First-principles data

Task: estimate the r2SCAN result for SrMg5Ge2 [Immm].
Answer: unit cell volume (16 atoms) 374.2 Å³ and volume per atom 23.39 Å³

Task: estimate the LDA result for TaWS3Se [P3m1].
Answer: unit cell volume 110.4 Å³ and number of atoms in the cell 6

Task: estimate the PET-MAD-S 1.6+D3(BJ) (machine-learned potential) result for the scandium gallium nitride Sc3GaN4 [Cmmm].
Answer: unit cell volume (16 atoms) 172.1 Å³

Task: estimate the PBEsol result for Sn [Fm-3m].
Answer: unit cell volume 106.4 Å³, number of atoms in the cell 4 and volume per atom 26.61 Å³

Task: estimate the rev-vdW-DF2 result for the cadmium zinc fluoride Cd2ZnF6 [Immm].
Answer: unit cell volume 224.7 Å³ and number of atoms in the cell 18

Q: What does r2SCAN+rVV10 give for Y2CAt2 [R-3m]?
A: The unit cell volume (hexagonal axes) is 424.1 Å³ and the number of atoms in the cell is 15.

Q: What does vdW-DF-C09 give for AgSbCl4 [P-1]?
A: The unit cell volume (Z = 1) is 142.7 Å³.

Q: What does PBEsol give for In2SbP [Cm]?
A: The unit cell volume is 475.6 Å³ and the number of formula units Z is 4.

Q: What does PBEsol give for TmPt4Hg intermetallic [F-43m]?
A: The unit cell volume (24 atoms) is 420.5 Å³.

Task: estimate the HSE06 result for LiAcPH [P4/nmm].
Answer: unit cell volume 146.2 Å³ and number of formula units Z 2

Q: What does PET-OMat-S (machine-learned potential) give for zinc-blende MgTe?
A: The unit cell volume (8 atoms) is 276.3 Å³.

Q: What does PBEsol give for the potassium gallium germanide KGaGe [P6_3/mmc]?
A: The unit cell volume (6 atoms) is 165.0 Å³ and the volume per atom is 27.49 Å³.

Q: What does SevenNet-l3i5 (machine-learned potential) give for TiW3Co8 [P-4m2]?
A: The unit cell volume is 145.7 Å³ and the number of formula units Z is 1.

Task: estimate the r2SCAN result for the copper iron gallium selenide Cu3Fe3Ga2Se8 [P-4].
Answer: unit cell volume (Z = 1) 349.3 Å³

Task: estimate the vdW-DF-cx result for CuAu-ordered AlGaAs2 [P-4m2].
Answer: unit cell volume 91.86 Å³, number of formula units Z 1 and volume per atom 22.96 Å³

Q: What does r2SCAN give for HfN [P63/mmc]?
A: The unit cell volume is 94.40 Å³ and the number of formula units Z is 4.